Q: What does r2SCAN give for RuAsP (space group Pmn21) (remark: signs depend on the cell's orientation)?
A: The piezoelectric constant d15 is -1.2 pC/N, the piezoelectric constant d24 is 0.0 pC/N, the piezoelectric constant d31 is -0.4 pC/N, the piezoelectric constant d32 is -0.3 pC/N and the piezoelectric constant d33 is 0.2 pC/N.

Q: What does r2SCAN give for Al4SiC4 (space group P63mc) (remark: signs depend on the cell's orientation)?
A: The piezoelectric constant d15 is 0.2 pC/N, the piezoelectric constant d31 is 0.0 pC/N and the piezoelectric constant d33 is -0.8 pC/N.

Task: estimate the r2SCAN+rVV10 and r2SCAN result for rhombohedral YBiTe3 (space group R3m, #160) (remark: signs depend on the cell's orientation).
Answer: piezoelectric constant d15 12.5 pC/N, piezoelectric constant d22 8.7 pC/N, piezoelectric constant d31 1.9 pC/N and piezoelectric constant d33 19.6 pC/N

Q: What does r2SCAN+rVV10 and r2SCAN give for triclinic ZnIn2SeS3 (space group P1, #1) (remark: signs depend on the cell's orientation)?
A: The piezoelectric constant d11 is -1.1 pC/N, the piezoelectric constant d12 is 0.7 pC/N, the piezoelectric constant d13 is 0.2 pC/N, the piezoelectric constant d14 is 7.5 pC/N, the piezoelectric constant d15 is -1.8 pC/N and the piezoelectric constant d16 is 0.0 pC/N.

Q: What does r2SCAN give for monoclinic WTe3O12 (space group P2, #3) (remark: signs depend on the cell's orientation)?
A: The piezoelectric constant d14 is -2.0 pC/N, the piezoelectric constant d16 is -9.2 pC/N, the piezoelectric constant d21 is 0.0 pC/N, the piezoelectric constant d22 is -0.2 pC/N, the piezoelectric constant d23 is 0.1 pC/N and the piezoelectric constant d25 is -0.8 pC/N.

Task: estimate the r2SCAN result for monoclinic TiRhSn (space group Cm, #8) (remark: signs depend on the cell's orientation).
Answer: piezoelectric constant d11 -6.6 pC/N, piezoelectric constant d12 7.5 pC/N, piezoelectric constant d13 1.9 pC/N, piezoelectric constant d15 9.6 pC/N, piezoelectric constant d24 9.8 pC/N and piezoelectric constant d26 19.8 pC/N

Task: estimate the r2SCAN result for rhombohedral Na2Ca3Ta2O9 (space group R32, #155) (remark: signs depend on the cell's orientation).
Answer: piezoelectric constant d11 2.9 pC/N and piezoelectric constant d14 -4.7 pC/N

Task: estimate the r2SCAN result for triclinic MgNb4O10 (space group P1, #1) (remark: signs depend on the cell's orientation).
Answer: piezoelectric constant d21 0.2 pC/N, piezoelectric constant d22 -0.5 pC/N, piezoelectric constant d23 -2.8 pC/N, piezoelectric constant d24 3.1 pC/N, piezoelectric constant d25 -1.4 pC/N and piezoelectric constant d26 0.6 pC/N

Task: estimate the r2SCAN+rVV10 and r2SCAN result for monoclinic Mg3TeSe2 (space group Cc, #9) (remark: signs depend on the cell's orientation).
Answer: piezoelectric constant d11 3.7 pC/N, piezoelectric constant d12 -3.7 pC/N, piezoelectric constant d13 -0.1 pC/N, piezoelectric constant d15 5.2 pC/N, piezoelectric constant d24 5.5 pC/N and piezoelectric constant d26 -7.5 pC/N

Task: estimate the r2SCAN result for Zn2(BO3)(OH) (space group P21) (remark: signs depend on the cell's orientation).
Answer: piezoelectric constant d34 2.1 pC/N and piezoelectric constant d36 2.0 pC/N

Task: estimate the r2SCAN+rVV10 and r2SCAN result for monoclinic AsSe2 (space group C2, #5) (remark: signs depend on the cell's orientation).
Answer: piezoelectric constant d14 15.4 pC/N, piezoelectric constant d16 15.4 pC/N, piezoelectric constant d21 -12.2 pC/N, piezoelectric constant d22 65.5 pC/N, piezoelectric constant d23 -1.0 pC/N and piezoelectric constant d25 24.5 pC/N

Q: What does r2SCAN+U and HSE06 give for Y3CoO6 (space group Cmc21) (remark: signs depend on the cell's orientation)?
A: The piezoelectric constant d15 is 11.6 pC/N, the piezoelectric constant d24 is -1.6 pC/N, the piezoelectric constant d31 is -0.4 pC/N, the piezoelectric constant d32 is -1.9 pC/N and the piezoelectric constant d33 is 0.6 pC/N.

Task: estimate the r2SCAN+U and HSE06 result for triclinic Mg2SnVO6 (space group P1, #1) (remark: signs depend on the cell's orientation).
Answer: piezoelectric constant d21 -3.0 pC/N, piezoelectric constant d22 1.8 pC/N, piezoelectric constant d23 -0.5 pC/N, piezoelectric constant d24 4.4 pC/N, piezoelectric constant d25 -3.7 pC/N and piezoelectric constant d26 6.1 pC/N

Task: estimate the r2SCAN result for triclinic Ba2MoO5 (space group P1, #1) (remark: signs depend on the cell's orientation).
Answer: piezoelectric constant d21 0.1 pC/N, piezoelectric constant d22 0.0 pC/N, piezoelectric constant d23 -0.1 pC/N, piezoelectric constant d24 0.1 pC/N, piezoelectric constant d25 2.2 pC/N and piezoelectric constant d26 -2.5 pC/N

Task: estimate the r2SCAN+rVV10 and r2SCAN result for cubic Ag3TaS4 (space group P-43m, #215) (remark: signs depend on the cell's orientation).
Answer: piezoelectric constant d14 -4.6 pC/N

Q: What does r2SCAN give for rhombohedral AgBS2 (space group R3c, #161) (remark: signs depend on the cell's orientation)?
A: The piezoelectric constant d15 is 5.2 pC/N, the piezoelectric constant d22 is 4.1 pC/N, the piezoelectric constant d31 is -2.9 pC/N and the piezoelectric constant d33 is 10.0 pC/N.

Q: What does r2SCAN give for rhombohedral Zn2GaSbO6 (space group R3, #146) (remark: signs depend on the cell's orientation)?
A: The piezoelectric constant d11 is -0.5 pC/N, the piezoelectric constant d14 is 0.3 pC/N, the piezoelectric constant d15 is -2.0 pC/N, the piezoelectric constant d22 is 0.1 pC/N, the piezoelectric constant d31 is -1.1 pC/N and the piezoelectric constant d33 is 3.2 pC/N.

Q: What does r2SCAN give for orthorhombic lithium zinc phosphate (space group Pna21, #33) (remark: signs depend on the cell's orientation)?
A: The piezoelectric constant d15 is -4.2 pC/N, the piezoelectric constant d24 is 3.5 pC/N, the piezoelectric constant d31 is -1.7 pC/N, the piezoelectric constant d32 is 1.4 pC/N and the piezoelectric constant d33 is 0.0 pC/N.

Q: What does r2SCAN+rVV10 and r2SCAN give for GeO (space group Pca21) (remark: signs depend on the cell's orientation)?
A: The piezoelectric constant d15 is 7.5 pC/N, the piezoelectric constant d24 is -0.3 pC/N, the piezoelectric constant d31 is 4.9 pC/N, the piezoelectric constant d32 is -4.3 pC/N and the piezoelectric constant d33 is 2.3 pC/N.

Task: estimate the r2SCAN+U and PBEsol+U result for tetragonal Sr3FeMoO7 (space group I4mm, #107) (remark: signs depend on the cell's orientation).
Answer: piezoelectric constant d15 41.6 pC/N, piezoelectric constant d31 2.3 pC/N and piezoelectric constant d33 -9.2 pC/N

Task: estimate the r2SCAN+U and HSE06 result for rhombohedral MgCoFe4O8 (space group R3m, #160) (remark: signs depend on the cell's orientation).
Answer: piezoelectric constant d15 0.4 pC/N, piezoelectric constant d22 -0.9 pC/N, piezoelectric constant d31 0.2 pC/N and piezoelectric constant d33 -0.8 pC/N

Q: What does r2SCAN give for Na3SbS3 (space group P213) (remark: signs depend on the cell's orientation)?
A: The piezoelectric constant d14 is 11.0 pC/N.

Q: What does r2SCAN+rVV10 and r2SCAN give for rhombohedral Ba2AuP (space group R3m, #160) (remark: signs depend on the cell's orientation)?
A: The piezoelectric constant d15 is -1.1 pC/N, the piezoelectric constant d22 is -1.1 pC/N, the piezoelectric constant d31 is 2.6 pC/N and the piezoelectric constant d33 is -5.9 pC/N.

Q: What does r2SCAN give for orthorhombic NaGe3P3 (space group Pmc21, #26) (remark: signs depend on the cell's orientation)?
A: The piezoelectric constant d15 is -4.0 pC/N, the piezoelectric constant d24 is -9.5 pC/N, the piezoelectric constant d31 is -2.3 pC/N, the piezoelectric constant d32 is -6.1 pC/N and the piezoelectric constant d33 is 9.7 pC/N.

Task: estimate the r2SCAN result for triclinic Lu5Y11O24 (space group P1, #1) (remark: signs depend on the cell's orientation).
Answer: piezoelectric constant d21 0.0 pC/N, piezoelectric constant d22 0.1 pC/N, piezoelectric constant d23 0.0 pC/N, piezoelectric constant d24 -0.1 pC/N, piezoelectric constant d25 -0.1 pC/N and piezoelectric constant d26 0.0 pC/N

Q: What does r2SCAN give for monoclinic CaZn3O4 (space group Cm, #8) (remark: signs depend on the cell's orientation)?
A: The piezoelectric constant d31 is -10.6 pC/N, the piezoelectric constant d32 is 4.4 pC/N, the piezoelectric constant d33 is 5.0 pC/N and the piezoelectric constant d35 is 2.0 pC/N.

Q: What does r2SCAN give for tetragonal ordered ZnSe0.2S0.8 (space group I-4m2, #119) (remark: signs depend on the cell's orientation)?
A: The piezoelectric constant d15 is -2.0 pC/N and the piezoelectric constant d31 is -1.0 pC/N.

Task: estimate the r2SCAN result for orthorhombic Ga4SnO7 (space group Pmn21, #31) (remark: signs depend on the cell's orientation).
Answer: piezoelectric constant d15 -7.2 pC/N, piezoelectric constant d24 -14.6 pC/N, piezoelectric constant d31 1.8 pC/N, piezoelectric constant d32 -0.9 pC/N and piezoelectric constant d33 -15.3 pC/N

Q: What does r2SCAN+rVV10 and r2SCAN give for orthorhombic Rb2Se3 (space group Cmc21, #36) (remark: signs depend on the cell's orientation)?
A: The piezoelectric constant d15 is 11.9 pC/N, the piezoelectric constant d24 is -4.6 pC/N, the piezoelectric constant d31 is 9.2 pC/N, the piezoelectric constant d32 is -4.8 pC/N and the piezoelectric constant d33 is 3.6 pC/N.

Q: What does r2SCAN give for TiAuGa (space group F-43m) (remark: signs depend on the cell's orientation)?
A: The piezoelectric constant d14 is 4.1 pC/N.

Q: What does r2SCAN give for monoclinic LuYO2(O2) (space group Cm, #8) (remark: signs depend on the cell's orientation)?
A: The piezoelectric constant d11 is -2.2 pC/N, the piezoelectric constant d12 is 1.9 pC/N, the piezoelectric constant d13 is 0.1 pC/N, the piezoelectric constant d15 is -2.1 pC/N, the piezoelectric constant d24 is 0.4 pC/N and the piezoelectric constant d26 is 0.8 pC/N.

Q: What does r2SCAN+rVV10 and r2SCAN give for orthorhombic Sr2GeSe2S2 (space group Ama2, #40) (remark: signs depend on the cell's orientation)?
A: The piezoelectric constant d15 is -21.5 pC/N, the piezoelectric constant d24 is -1.8 pC/N, the piezoelectric constant d31 is -8.4 pC/N, the piezoelectric constant d32 is -1.9 pC/N and the piezoelectric constant d33 is 6.9 pC/N.